DFT-PBEsol predicts that monoclinic CaIn₄Sb₂ (space group C2/m, No. 12) has an E_form of -0.23 eV per atom.